tetragonal ZrNbSi₂O₈ (No. 119) was studied in SevenNet-l3i5 (machine-learned potential), where its unit cell volume equals 265.6 Å³, its number of formula units Z equals 2 and its volume per atom equals 11.07 Å³.